crystal; space group; theory; electron effective mass m* [m_0]
Au5 K7 O16 Sb4; P2; PBEsol; 0.63